Within r2SCAN, cubic Ni4ZnGa3 [No. 229] is found to have a total spin moment of 0.00 μB/formula unit.
Within r2SCAN, hexagonal RbCdBi [No. 194] is found to have a total spin moment of 0.00 μB/formula unit.
Within rev-vdW-DF2, monoclinic Pd2AuTe6 [No. 12] is found to have a total spin moment of 0.00 μB/formula unit.
Within PBEsol, Heusler Co2MnGa [Fm-3m] is found to have a total spin moment of 4.07 μB/formula unit.
Within PBEsol, HfNbN2 [Fd-3m] is found to have a total spin moment of 0.00 μB/formula unit.
MnFeS2 [P-4m2] was studied in HSEsol (remark: doubtful), where its total spin moment equals 1.00 μB/formula unit.
Within r2SCAN, hexagonal Cu72SnSi23 [No. 187] is found to have a total spin moment of 0.00 μB/formula unit.
Within r2SCAN, hexagonal W2N3 is found to have a total spin moment of 0.00 μB/formula unit.
Within r2SCAN, rhombohedral RbK2Cu3As2 [No. 166] is found to have a total spin moment of 0.00 μB/formula unit.
orthorhombic WCo5Pd2 [No. 69] was studied in r2SCAN (remark: another spin order may be lower), where its total spin moment equals 7.03 μB/formula unit.
Within r2SCAN, orthorhombic CsGdZnTe3 [No. 63] (remark: in its own antiferromagnetic order) is found to have a total spin moment of 0.00 μB/formula unit.
Nb2CAs MAX phase was studied in r2SCAN+rVV10, where its total spin moment equals 0.00 μB/formula unit.
Within PBE+U, monoclinic Rb2Mn2NiO4 [No. 15] is found to have a total spin moment of 0.00 μB/formula unit.
rhombohedral Ba2Mg(BO3)2 [No. 166] was studied in HSE06, where its total spin moment equals 0.00 μB/formula unit.
Within r2SCAN, monoclinic Sc3Hf2 [No. 15] is found to have a total spin moment of 0.54 μB/formula unit.
BaIn2Sb2 [P-6m2] was studied in r2SCAN+rVV10, where its total spin moment equals 0.00 μB/formula unit.